Calculated properties

| formula | symmetry | system | functional | result |
|---|---|---|---|---|
| Zn3HgTe4 | I-42m, No. 121 | (102) surface plane | the study of adsorption in HSE06+D4 (starting from r²SCAN+rVV10's structures) | adsorption energy of O by HSE06+D4 1.90 eV; adsorption energy of S by HSE06+D4 0.48 eV; adsorption energy of O less that of S by HSE06+D4 1.42 eV |
| HfSc4N5 | I4/mmm, No. 139 | (110) surface plane | the study of adsorption in HSE06+D4 (starting from r²SCAN's structures) | adsorption energy of O by HSE06+D4 -0.29 eV |
| Al5Sb3Te3 | Pmm2, No. 25 | (110) surface plane | the study of adsorption in HSE06+D4 (starting from r²SCAN+rVV10's structures) | adsorption energy of O by HSE06+D4 -2.43 eV; adsorption energy of S by HSE06+D4 -2.39 eV; adsorption energy of O less that of S by HSE06+D4 -0.038 eV |